| Compound | Symmetry | Method | Remark | Result |
|---|---|---|---|---|
| Al₄Ga₂Sr | Pmm2 | r2SCAN | - | unit-cell volume 148.9 Å³; number of formula units Z 1 |
| ordered Zn₀.₅Cd₀.₅Ge₀.₅Si₀.₅O₃ | R3 | MACE-MPA-0 (machine-learned potential) | - | cell volume (hexagonal axes) 320.6 Å³; number of atoms in the cell 30; volume per atom 10.69 Å³ |
| As₄Hf₃ | I4̄3d | PET-OMat-S (machine-learned potential) | - | cell volume (Z = 4) 540.3 Å³; volume per atom 19.30 Å³ |
| GeSi₃Zr₂ | C2/m | PBE | - | unit cell volume 412.9 Å³; number of formula units Z 4; volume per atom 17.20 Å³ |
| NpSn₃ | P4/mmm | HSE06 | - | unit cell volume (4 atoms) 103.6 Å³ |
| ordered CaGe₀.₅Si₀.₅N₂ | C2 | HSE06 | - | cell volume (16 atoms) 227.5 Å³ |
| In₂O₇Si₂ | P2₁/c | MACE-MPA-0+D3(BJ) (machine-learned potential) | - | volume of the conventional unit cell (Z = 2) 266.1 Å³ |
| ordered Rb₀.₅Na₀.₅GaCl₄ | R3̄ | r2SCAN+rVV10 | - | unit cell volume (hexagonal axes) 956.2 Å³; number of atoms in the cell 36 |
| half-Heusler HfNiSn | F4̄3m | revPBE | - | unit cell volume (12 atoms) 234.1 Å³ |
| Lu2SSe2 | Immm | PBEsol | - | volume of the unit cell 250.5 Å³; number of formula units Z 2 |
| ordered Si₀.₅Sn₀.₅ | P6₃/mmc | GFN1-xTB (tight binding) | doubtful: it relaxed to a cell whose proportions differ from the given one's by over 8% | volume of the conventional unit cell (4 atoms) 74.51 Å³; volume per atom 18.63 Å³ |
| Co2ZrSi2 | I4/mmm | PBEsol | - | volume of the conventional unit cell (10 atoms) 131.4 Å³; volume per atom 13.14 Å³ |
| Ru₄SiSn₃ | R3 | PET-MAD-S 1.6 (machine-learned potential) | - | unit cell volume (hexagonal axes) 390.6 Å³; number of formula units Z 3 |
| La4Mg3Ni | P4/mmm | r2SCAN | - | unit cell volume 231.4 Å³; number of atoms in the cell 8 |
| CuKPdSe₅ | P2₁/m | r2SCAN+rVV10 | - | cell volume V 385.4 Å³; number of formula units Z 2; volume per atom 24.09 Å³ |
| Ba2PbBiO6 | R-3 | r2SCAN+rVV10 | - | unit cell volume (hexagonal axes, Z = 3) 480.0 Å³ |
| Mg3Sb2 | C2/m | r2SCAN | - | cell volume V (10 atoms) 261.7 Å³ |
| GeSiTa | Fmm2 | r2SCAN | - | volume of the unit cell (Z = 4) 183.6 Å³ |
| O₁₂TaTi₅ | C2/m | r2SCAN | - | volume of the unit cell (Z = 2) 384.1 Å³; volume per atom 10.67 Å³ |
| BiO₆ScTi₂ | R3 | PBEsol | - | cell volume V (hexagonal axes, Z = 3) 342.2 Å³ |
| ordered BSe₀.₅S₀.₅ | R3m | r2SCAN+rVV10 | - | volume of the unit cell (hexagonal axes) 179.6 Å³; number of atoms in the cell 12 |
| α-CV₂ | - | rVV10 | - | unit cell volume (Z = 4) 133.0 Å³ |
| BrCl₆K | C2/m | r2SCAN+rVV10 | - | unit cell volume 477.6 Å³; number of formula units Z 2 |
| O₆RuVY | P2₁/c | r2SCAN | - | volume of the unit cell 402.1 Å³; number of formula units Z 4 |